{"formula": "TmFe2Ge2", "sg": "I4/mmm", "xc": "r2SCAN", "μ_net without 4f moments [μB per formula unit]": 5.26, "magnetization μ₀M without 4f moments [T]": 0.75, "Fermi-level spin polarization in percent (4f moments excluded)": -3}
{"formula": "GaNd", "sg": "#63", "xc": "r2SCAN", "μ_net without 4f moments [μB per formula unit]": 0.28, "magnetization μ₀M without 4f moments [T]": 0.063, "Fermi-level spin polarization in percent (4f moments excluded)": 40}
{"formula": "Co11Ho3B4", "sg": "#191", "xc": "r2SCAN", "μ_net without 4f moments [μB per formula unit]": 10.40, "magnetization μ₀M without 4f moments [T]": 0.58}
{"formula": "CrTmB4", "sg": "#55", "xc": "r2SCAN", "μ_net without 4f moments [μB per formula unit]": 0.00}
{"formula": "Rb2Sm2PaTe6", "sg": "C2/m", "xc": "r²SCAN+rVV10", "μ_net without 4f moments [μB per formula unit]": 1, "magnetization μ₀M without 4f moments [T]": 0.026}
{"formula": "CsTmMnTe3", "sg": "Cmcm", "xc": "r²SCAN+rVV10", "μ_net without 4f moments [μB per formula unit]": 0.00}
{"formula": "quadruple perovskite Mn4Cu3DyO12", "xc": "r²SCAN+U", "remark": "4f levels left out", "μ_net without 4f moments [μB per formula unit]": 10.00, "magnetization μ₀M without 4f moments [T]": 0.61, "Fermi-level spin polarization in percent (4f moments excluded)": 100}
{"formula": "PuSmRb2Te4", "sg": "#10", "xc": "r²SCAN+rVV10", "μ_net without 4f moments [μB per formula unit]": 0.00}
{"formula": "NdCo2P2", "sg": "I4/mmm", "xc": "r2SCAN", "μ_net without 4f moments [μB per formula unit]": 1.74, "magnetization μ₀M without 4f moments [T]": 0.27, "Fermi-level spin polarization in percent (4f moments excluded)": 15}